Calculated properties

Q: What does r2SCAN give for the (110) surface of inverse spinel NiIn2S4 (Imma) (outermost layer half a layer of In, subsurface S)?
A: The outward shift δz of outer In atoms with respect to mid-slab is 0.26 Å.

Task: estimate the r2SCAN+rVV10 with HSE06 band edges result for Pmc21 AlInN2(100) [wurtzite (11-20)] on Fm-3m CaF2(110).
Answer: barrier height for holes going from AlInN2 to CaF2 5.15 eV and barrier height for electrons going from CaF2 to AlInN2 -1.83 eV

Q: What does r2SCAN with HSE06 band edges give for In on Ge's site in Rb3AuGe4 (Pmmn) (site 4e at 0.25 0.64 0.17, in the growth that favours it most)?
A: The energy of formation for net charge -1 with the electron chemical potential at the VBM is 1.23 eV.

Task: estimate the r2SCAN result for C1 Pd1 V2 (R-3m).
Answer: computed bandgap 0.0 eV